First-principles data

cubic ReHfNaH6 in F-43m; PBEsol, harmonic; PBEsol zero-point energy 139.4 meV/atom; vibrational entropy at 298 K (PBEsol) 121.5 J/(mol K)
Na3VO4·3H2O in R3; PBEsol, harmonic; PBEsol zero-point energy 147.4 meV/atom; vibrational entropy at 298 K (PBEsol) 272 J/(mol K)